First-principles data

| Crystal | Symmetry | Functional | Shear modulus [GPa] | Young's modulus [GPa] | Poisson ratio | Density [g/cm³] | Hydrostatic bulk modulus [GPa] | Universal anisotropy index |
|---|---|---|---|---|---|---|---|---|
| Sr2Rh4AgSb3 | P-4m2 | r²SCAN | 26.9 | 74.4 | 0.38 | 8.17 | 102 | 0.94 |